First-principles data

Hf₃TiC₂N₂ in P4mm, No. 99 by HSE12s -> cell volume V 92.08 Å³, number of formula units Z 1
HFeS2 in Cmcm by PBE (remark: doubtful) -> cell volume V (16 atoms) 222.9 Å³
TlAl₃₁Ge₁₆Te₁₆ in P2, No. 3 by HSEsol -> cell volume V 1691 Å³, number of atoms in the cell 64
PdCrTe4 in C2/m by r2SCAN+rVV10 -> cell volume V (12 atoms) 305.8 Å³, volume per atom 25.48 Å³
ZnGa₆Hf₈N₈S₂Br₄ in P3̄, No. 147 by r2SCAN+rVV10 -> cell volume V 1011 Å³, number of formula units Z 2
ScCrF5 in P-1 by r2SCANh -> cell volume V (7 atoms) 103.2 Å³
1T-NbTe2 in P-3m1 by BEEF-vdW -> cell volume V (Z = 1) 84.97 Å³, volume per atom 28.32 Å³
KBa₂O₆I in Fm3̄m, No. 225 by HSE06 -> cell volume V (40 atoms) 643.8 Å³, volume per atom 16.09 Å³
Mn₂HfSe₄ in P4₁22, No. 91 by r²SCAN -> cell volume V (Z = 4) 672.8 Å³
LaAg in Pm3̄m, No. 221 by LDA -> cell volume V 51.03 Å³, number of formula units Z 1
CdHg2S3 in P3m1 by Stillinger-Weber (force field) -> cell volume V 150.2 Å³, number of formula units Z 1
HgBe₄I₁₀ in I4̄, No. 82 by r²SCAN -> cell volume V (Z = 2) 1538 Å³, volume per atom 51.28 Å³
CaZnO₂ in P6̄m2, No. 187 by r²SCAN -> cell volume V (Z = 1) 55.99 Å³
ordered AlP₀.₇₅Sb₀.₂₅ in Amm2, No. 38 by PBEsol -> cell volume V 358.3 Å³, number of atoms in the cell 16
HfPtSn in F4̄3m, No. 216 by PET-MAD (a learned potential that was trained on r2SCAN), at its own relaxed structure and not DFT's -> cell volume V (12 atoms) 254.6 Å³
Ca₄HF₈ in R3̄m, No. 166 by r²SCAN -> cell volume V (hexagonal axes) 980.5 Å³, number of atoms in the cell 78
Ba₂TiNbO₆ in P4/mmm, No. 123 by r²SCAN -> cell volume V (10 atoms) 133.1 Å³
In₆S₂Te₇ in C2/m, No. 12 by PET-MAD-S 1.6 (machine-learned potential) -> cell volume V (Z = 2) 906.5 Å³
Mo₁₂Pt₂AgAl in P2/m, No. 10 by LAK -> cell volume V 258.1 Å³, number of atoms in the cell 16, volume per atom 16.13 Å³
CoSn in Pm-3m by WC -> cell volume V (Z = 1) 30.09 Å³, volume per atom 15.04 Å³
ScTi₃N₄ in Pm3̄m, No. 221 by PBE -> cell volume V (8 atoms) 80.11 Å³, volume per atom 10.01 Å³
PtCo₃Si₄ in R3, No. 146 by PET-OMat-S (machine-learned potential) -> cell volume V (hexagonal axes, 24 atoms) 283.4 Å³
CuSc₅S₈ in F4̄3m, No. 216 by HSE06 -> cell volume V (56 atoms) 1189 Å³
Sr₂ZnSi in Amm2, No. 38 by HSEsol -> cell volume V (Z = 2) 233.8 Å³